DFT results

C10H22Cl4N2Pd (P2_1/c) | HSE06 hybrid DFT | computed smallest direct band-gap energy E_g,dir: 3.63 eV | computed band-gap energy (incl. SOC): 3.50 eV
InAg2NaCl6 (R3), -1.5% isotropic strain within the (0001) plane | DFT (PBEsol) | min. optical phonon freq. at Γ (imag. as negative): 40.64 cm⁻¹ | average electronic part of the relative permittivity: 3.856 | static refractive index n(0) averaged over directions: 1.964
IrLaSb2 (Cmmm) | r²SCAN+rVV10 | Re(ε) at 633 nm: 9.9 | imaginary dielectric function ε_2(633 nm): 21
LaTlO (P4/nmm) | r2SCAN meta-GGA | Tl 6s PDOS at E_F (states/eV/Tl atom): 0.047 | Tl 6p PDOS at E_F (states/eV/Tl atom): 0.75 | La 5d PDOS at E_F (states/eV/La atom): 0.26 | La 4f PDOS at E_F (states/eV/La atom): 0.068 | O 2p PDOS at E_F (states/eV/O atom): 0.052
Al5N3As2 (C2) | r2SCAN meta-GGA | effective mass of electrons: 0.30 m0
VNi2Al3 (P4/mmm), neutral Al vacancy (13-fold site), 24-atom cell, from the pure elements | vdW-DF2 | defect formation enthalpy ΔH_f: 2.30 eV
Al12InMg16 (Cm) | r2SCAN meta-GGA | In 5s PDOS at E_F (states/eV/In atom): 0.14 | In 5p PDOS at E_F (states/eV/In atom): 0.37 | Al 3p PDOS at E_F (states/eV/Al atom): 0.30
MoP(0001) (P-6m2)/InPO4(112) (Cmcm) Schottky contact, lattice match 2 | r²SCAN+rVV10 with HSE06 band edges (remark: this method failed a lab check: a barrier's change between two metals on one substrate) | n-type barrier height: 1.22 eV | p-type barrier height: 3.31 eV
CaB2C2 (I4/mcm), B interstitial | r²SCAN with HSE06 band edges (remark: further charges may be stable) | (3+/1+) level relative to the valence band maximum: 0.67 eV | (3+/1+) level's depth below the conduction band minimum: 0.33 eV
Nb4Ga2CN (P-3m1) | r2SCAN meta-GGA | V_zz at the N nucleus: -0.57 ×10²¹ V/m² | EFG asymmetry parameter η at the N site: 0.00 | magnitude of the N quadrupole coupling constant: 0.280 MHz | maximum nitrogen nuclear quadrupole resonance (NQR) frequency: 0.210 MHz
ScVO4(101) (I4_1/amd)/PtP2(110) (Pa-3) heterojunction | r²SCAN+rVV10 with HSE06 band edges | VBO (ScVO4 relative to PtP2): -2.70 eV | CBO (ScVO4 relative to PtP2): -0.32 eV
Mg2ZnN2 (I4/mmm), at 600 K | r2SCAN meta-GGA | phonon frequency at 50% of cumulative κ_lat (grain size 100 nm): 148 cm⁻¹ | phonon frequency at 90% of cumulative κ_lat (grain size 100 nm): 391 cm⁻¹
Pd2Mg2Y3 (Cmmm) | r2SCAN meta-GGA | normalized volume derivative of the magnetic moment, (V/M)(dM/dV): 1.77 | bulk modulus −V(∂P/∂V): 57.4 GPa
Mg4VO5 (C2/m) | r²SCAN+U | density: 4.00 g/cm^3 | formation energy ΔE_cp relative to the most competing phases: 4 meV atom⁻¹
AlAgSTe (I2_12_12_1) | rev-vdW-DF2 | volume per atom: 25.9 Å3/atom
GaNiSb (F-43m) | r2SCAN meta-GGA | Re(ε) at 633 nm: 18 | imaginary dielectric function ε_2(633 nm): 30